IrAgIn2 (space group Pmmm) | DFT-PBEsol | cell volume (4 atoms) 71.47 Å³
CdCl2-type CdBr$_2$ | rev-vdW-DF2 | cell volume (hexagonal axes) 262.2 Å³ | number of formula units Z 3